Zr3Nb3Ir2 (Pmm2), on the lattice of Ti3Nb3Ir2 / r2SCAN / bulk modulus 289 GPa
tetragonal VW (No. 129) / r2SCAN / phonon-limited basal-plane resistivity at 300 K 9.585 micro-ohm cm / ρc (phonon-limited, 300 K) 9.060 micro-ohm cm / EPC constant λ 0.584 / electronic mean free path ℓ at 300 K 7.582 nm
HfMnGa (Amm2) / r2SCAN / maximum spin moment within an atomic sphere 3.33 Bohr magnetons
Ga2AlN3 (Imm2), Mg on Al's site, in the growth that favours it most / r²SCAN with HSE06 band edges (remark: further charges may be stable) / formation energy with the Fermi level at midgap 0.99 eV
PtTe(0001) [R-3m] on a SrPd5(10-10) [P6/mmm] substrate / r²SCAN+rVV10 / separation work 1.95 J/m^2 / shortest interatomic distance across the interface 2.58 Å / contact potential difference (CPD) -0.583 eV
Au3VTe4 (P-43m) / rev-vdW-DF2 / hole effective mass (harmonic mean over directions) 0.311 mₑ / arithmetic mean of the Voigt and Reuss shear moduli 13.24 GPa / Hill-averaged Young's modulus 34.12 GPa / elastic constant C11 42.64 GPa / elastic constant C12 19.13 GPa
trigonal Cs3Ag2NiCl9 (No. 164) / HSE06 / largest magnitude of the magnetisation integrated over one Ni-centred atomic sphere 1.62 Bohr magnetons
tetragonal Mn4Cu2Ga2N (No. 123) / r2SCAN / G-modulus 58.1 GPa / Young's modulus E 146 GPa / Poisson ratio 0.26 / volumetric mass density 7.22 g/cm3 / bulk modulus B 101 GPa / elastic anisotropy index Aᵁ 0.13
hexagonal Zr2CrFe3 (No. 194) / r2SCAN / bare conduction-electron plasma energy Ep 1.92 eV / minimum principal-axis bare plasma energy ħω_p,min 1.44 eV / lowest plasmon frequency 17.46 eV / Q_LSP (−ε′/ε″) at 633 nm 0.07 / fraction of incident sunlight absorbed by an opaque specimen 38 % / fraction of daylight transmitted by a 10-nm-thick film 17 %
trigonal ZnS2O6F2 (No. 147) / r²SCAN + SOC / valence-band spin splitting 0.00 meV / VB spin-splitting coefficient α 0.00 eV Å / CB spin splitting 0.00 meV / k-linear conduction-band spin-splitting coefficient 0.00 eV Å
monoclinic Mn5(TeO3)4Cl2 (No. 14) / r²SCAN+U+rVV10 / shortest Te–O distance 1.86 Å / shortest Mn–O distance 2.07 Å / shortest Mn–Cl distance 2.48 Å
Eu5Ru2O12 (C2/m) / r2SCAN / shortest Ru–O distance 1.93 Å / shortest Eu–O distance 2.34 Å
cubic Pd3Sn2S2 (No. 199) / HSE06 / calculated energy gap 0.00 eV
triclinic C4H5AgN4S2 (No. 2) / r²SCAN+rVV10 / electron m* at 10° relative to the a axis 1.8 mₑ / electron effective mass along a direction 20° from [1−11] 3.2 mₑ / electron effective mass along a direction 23° from [011] 16 mₑ
CaTi11O20 (P-1) / HSE06 / largest magnitude of the magnetisation integrated over one Ti-centred atomic sphere 0.64 Bohr magnetons
orthorhombic MoRu6Ga5 (No. 71) / r2SCAN / mean Bader charge on molybdenum atoms 0.96 e / mean Bader charge on ruthenium atoms -0.59 e / mean Bader charge on gallium atoms 0.52 e